* Mg2HfVO6 (P1): r2SCAN+U shifted to the HSE06 gap refractive index (589 nm, 47° from c) 2.05, n(589 nm) at 23° from the b axis 2.08, refractive index at 589 nm in a direction 16° from the a axis 2.13
* WRu3 (P-6m2): r²SCAN rigidity modulus 144 GPa, Young's modulus 377 GPa, Poisson ratio 0.31, mass density 14.3 g/cm3, K 327 GPa, universal anisotropy 0.15
* Y4C5 (Pbam), dilute-limit Fe incorporation: r²SCAN (remark: it replaces C) heat of solution ΔH_sol at the solubility limit 2.51 eV, ΔV 7.2 Å³ per solute atom, impurity magnetic moment 1.3 μB
* Cu6Sr5O14 (P-1): r2SCAN+U atomic volume 14.3 Å^3/atom
* PdNiGe2 (Pmc21): r²SCAN Ge 4p electron count per atom (filled states) 2.7, normalized first moment of the occupied Ge 4p projected density of states about E_F -4.06 eV
* CoSc2 (C2/m): r²SCAN net spin moment 0.00 μB/atom
* zinc carbonate (Pnma): r2SCAN shifted to the HSE06 gap direct absorption onset at α = 1 μm⁻¹ 6.20 eV, calculated absorption edge offset above E_g 0.31 eV, direct absorption onset at α = 10 μm⁻¹ 7.17 eV, direct optical absorption coefficient α at λ = 589 nm 0.00 per μm, ideal solar cell efficiency for a 0.5 μm thick absorber with direct absorption only 0.0 %
* ScSbSe3 (P21/m), Zr on Sc's site, in the growth that favours it most: r2SCAN+rVV10 with HSE06 band edges formation energy E_f of the defect with charge +1 for a Fermi level at the top of the valence band 0.12 eV, formation energy E_f of the defect with charge 0 for a Fermi level at the top of the valence band 0.94 eV, formation energy E_f of the defect with charge -1 for a Fermi level at the top of the valence band 1.79 eV, formation energy E_f of the defect with charge -2 for a Fermi level at the top of the valence band 2.67 eV, formation energy E_f of the defect with charge -3 for a Fermi level at the top of the valence band 3.91 eV
* InPdSb (P4/nmm): MACE-MPA-0 (machine-learned potential) elastic stiffness c44 18.39 GPa, ν_H 0.378, longitudinal sound velocity v_l (polycrystalline) 3.359 km s⁻¹, transverse wave speed c_T in a polycrystalline solid 1.487 km s⁻¹, θ_D from the mean sound velocity 174.5 K
* TiSnPb2O6 (Fm-3m): r²SCAN atomic volume 12.9 Å^3/atom
* AgCu(SO4)2 (C2/m): r²SCAN formation energy -1.10 eV per atom
* Sn3Ti2O10 (Cmm2), free holes: HSE06 + spin-orbit coupling (PF/τ)_max (300 K) 3.6 ×10¹⁰ W/(m K² s), (PF/τ)_max (600 K) 8.0 ×10¹⁰ W/(m K² s), (PF/τ)_max (900 K) 14 ×10¹⁰ W/(m K² s)